{"formula": "CuPt-ordered In₂PAs", "xc": "GFN1-xTB (tight binding)", "volume of the unit cell (hexagonal axes) [Å³]": 326.9, "number of atoms in the cell": 12, "volume per atom [Å³]": 27.24}
{"formula": "Ba₂PBr", "sg": "P6₃/mmc", "xc": "r2SCAN+rVV10", "volume of the unit cell [Å³]": 296.6, "number of atoms in the cell": 8, "volume per atom [Å³]": 37.07}
{"formula": "MoW₂Se₃Te₃", "sg": "P3m1", "xc": "r2SCAN+rVV10", "volume of the unit cell (9 atoms) [Å³]": 209.7}
{"formula": "BaMnP₂O₈", "sg": "P-3m1", "xc": "PBE+U", "volume of the unit cell (12 atoms) [Å³]": 170.8}
{"formula": "BaGe₆", "sg": "Cmcm", "xc": "PET-OMAD-S (machine-learned potential)", "volume of the unit cell (Z = 4) [Å³]": 658.5}
{"formula": "SrHgGeSe4", "sg": "Ama2", "xc": "r2SCAN+rVV10", "volume of the unit cell (28 atoms) [Å³]": 777.6, "volume per atom [Å³]": 27.77}
{"formula": "AgCrMo₃O₈", "sg": "Cm", "xc": "PBE+U", "volume of the unit cell (Z = 2) [Å³]": 333.6}
{"formula": "Ba2Pt2Ga2SnPbGe2", "sg": "C2", "xc": "DFT-PBEsol", "volume of the unit cell [Å³]": 466.0, "number of formula units Z": 2, "volume per atom [Å³]": 23.30}
{"formula": "SnO2", "sg": "P6222", "xc": "DFT-r2SCAN", "volume of the unit cell (Z = 3) [Å³]": 205.7, "volume per atom [Å³]": 22.85}
{"formula": "PtCdPb", "sg": "P4/nmm", "xc": "DFT-PBE", "volume of the unit cell (Z = 2) [Å³]": 146.4}
{"formula": "In2PSb", "sg": "Cm", "xc": "PET-OMat-S (machine-learned potential)", "volume of the unit cell [Å³]": 498.3, "number of formula units Z": 4}
{"formula": "Re₂SiO₆", "sg": "P-31m", "xc": "DFT-r2SCAN", "volume of the unit cell (Z = 1) [Å³]": 82.80}
{"formula": "WReS₃Se", "sg": "P3m1", "xc": "vdW-DF2", "volume of the unit cell [Å³]": 125.9, "number of atoms in the cell": 6}
{"formula": "TaIrCoAl", "sg": "R3m", "xc": "HISS", "volume of the unit cell (hexagonal axes) [Å³]": 171.1, "number of atoms in the cell": 12}
{"formula": "Ir2Pt2GeSi3", "sg": "Pm", "xc": "DFT-r2SCAN", "volume of the unit cell (8 atoms) [Å³]": 120.0}
{"formula": "tetragonal GeAs", "xc": "DFT (LDA)", "volume of the unit cell [Å³]": 80.39, "number of formula units Z": 2}
{"formula": "Na2CaGeO4", "sg": "I-42m", "xc": "DFT-r2SCAN", "volume of the unit cell (Z = 2) [Å³]": 237.0, "volume per atom [Å³]": 14.81}
{"formula": "MgBeSe2", "sg": "I-42d", "xc": "DFT-HSE06", "volume of the unit cell [Å³]": 338.8, "number of formula units Z": 4}
{"formula": "K₂CoO₂", "sg": "P2₁/c", "xc": "r2SCAN+U", "volume of the unit cell (20 atoms) [Å³]": 381.0}
{"formula": "CuAlCl4", "sg": "C2", "xc": "PET-OMat-S (machine-learned potential)", "volume of the unit cell [Å³]": 327.8, "number of formula units Z": 2}
{"formula": "Mn₃PtAu₂Sb₃", "sg": "P3m1", "xc": "DFT-PBEsol", "volume of the unit cell [Å³]": 185.9, "number of atoms in the cell": 9}
{"formula": "AsP₃", "sg": "R3", "xc": "DFT-HSE06", "volume of the unit cell (hexagonal axes, 12 atoms) [Å³]": 244.3}
{"formula": "AlNbC₂", "sg": "R-3m", "xc": "DFT-PBEsol", "volume of the unit cell (hexagonal axes, 12 atoms) [Å³]": 124.1}
{"formula": "Ba₂PrPaO₆", "sg": "P2₁/c", "xc": "DFT-r2SCAN", "volume of the unit cell (20 atoms) [Å³]": 354.2}
{"formula": "Hf₂CuSn", "sg": "P4/mmm", "xc": "LAK", "volume of the unit cell (4 atoms) [Å³]": 79.62}
{"formula": "Cd₃Mg₅S₄Se₄", "sg": "P3m1", "xc": "DFT-PBEsol", "volume of the unit cell [Å³]": 401.0, "number of formula units Z": 1}
{"formula": "HfSH₂", "sg": "R3m", "xc": "HSE12s", "volume of the unit cell (hexagonal axes) [Å³]": 128.2, "number of atoms in the cell": 12, "volume per atom [Å³]": 10.68}
{"formula": "NiPtZn2", "sg": "P4/mmm", "xc": "DFT-r2SCAN", "volume of the unit cell (Z = 1) [Å³]": 51.52}
{"formula": "MgHgZn2S4", "sg": "R3m", "xc": "DFT-HSE06", "volume of the unit cell (hexagonal axes) [Å³]": 529.7, "number of atoms in the cell": 24}
{"formula": "PdZn5", "sg": "Amm2", "xc": "DFT-PBEsol", "volume of the unit cell [Å³]": 166.5, "number of atoms in the cell": 12}
{"formula": "LiYNCl", "sg": "R3m", "xc": "DFT-PBE", "volume of the unit cell (hexagonal axes, 12 atoms) [Å³]": 200.3}
{"formula": "Na₂TaNbO₆", "sg": "R3", "xc": "MACE-MPA-0 (machine-learned potential)", "volume of the unit cell (hexagonal axes) [Å³]": 372.2, "number of formula units Z": 3}